Calculated properties

Compound	Space group	Case	Method	Remark	Energy of substitution [eV]
chalcopyrite AgAlSe2	-	Ga_Ag, substitution level 1/8	SG4	-	0.90
InGa6As7	R3, #146	Bi_As (site 2 of 3), substitution level 1/14	TPSS	doubtful: it includes the strain energy of another functional's geometry	1.17
NbRh5Si	P4/mmm, #123	Au_Rh (11-fold site), substitution level 1/20	BEEF-vdW	doubtful: it includes the strain energy of another functional's geometry	0.64
ZrTiMoCu	F-43m	Mg substituting for Ti, 1 in 8	MACE-MPA-0 (machine-learned potential)	-	0.97
GdPdCd	P31m	Ag substituting for Pd (next to 6 Cd and 3 Gd), 1 in 9	MACE-MPA-0 (machine-learned potential)	-	0.98
ScAl5N6	P3m1, #156	Si_Al (site 1 of 5), substitution level 1/20	DFT-PBEsol	-	1.60
Pt10GeSi4	P-1, #2	Sn_Si (site 2 of 2), substitution level 1/8	DFT-r2SCAN	-	0.98
Cs4AuHCl2	P2/m, #10	Br_Cl (site 1 of 2), substitution level 1/8	DFT-r2SCAN	-	0.23
LaCu2Bi2S2O4	C2/m, #12	Cl_S, substitution level 1/8	PET-OMAD-S (machine-learned potential)	doubtful: it includes the strain energy of another functional's geometry	-1.01
W	Im-3m	Cd substituting for W, 1 in 32	r²SCAN+rVV10	-	2.30
Sr2CuO3	Immm, #71	Mg_Cu, substitution level 1/5	optPBE-vdW	doubtful: it includes the strain energy of another functional's geometry	-2.77
Co2NiAgAl4	C2/m, #12	Zn_Co, substitution level 1/8	DFT-r2SCAN	-	0.58
Hf2Nb2In	I4/mmm	Al substituting for In, 1 in 5	DFT-HSE06	-	-0.09
TiS	P63/mmc, #194	Mg_Ti, substitution level 1/18	mBEEF	doubtful: it includes the strain energy of another functional's geometry	0.76
TaNiSi	R-3m, #166	Al_Si, substitution level 1/8	rev-vdW-DF2	doubtful: it includes the strain energy of another functional's geometry	0.00
Pd2Te2SeS	-	Br_Se in a sheet, substitution level 1/4	PET-MAD-S 1.6 (machine-learned potential)	doubtful: it includes the strain energy of another functional's geometry	-0.14
TiNbMoGa	P4mm, #99	Ge_Ga, substitution level 1/8	r²SCAN+SOC	-	-0.06
CuBC4N4	P-43m, #215	W_Cu, substitution level 1/4	optB86b-vdW	doubtful: it includes the strain energy of another functional's geometry	3.33
Ta5Mo4	P-3m1, #164	vanadium-on-Ta substitution (site 3 of 3), substitution level 1/20	DFT-HSE06	doubtful: it includes the strain energy of another functional's geometry	0.23
B2 RhAl	Pm-3m, #221	Li_Al, substitution level 1/16	DFT-PBEsol	-	0.61
CsCu3S2	P-3m1, #164	Cl_S, substitution level 1/12	PET-OMat-S (machine-learned potential)	-	0.67
HfTaS2Se2	P3m1, #156	Te_S (next to 3 Hf), substitution level 1/8	r²SCAN-L	doubtful: it includes the strain energy of another functional's geometry	1.54
TiTaMoRu	F-43m, #216	Sc_Ta, substitution level 1/8	DFT-PBEsol	-	0.85
VCr2Mn3	P4/mmm, #123	W_Cr, substitution level 1/8	DFT (LDA)	doubtful: it includes the strain energy of another functional's geometry	0.30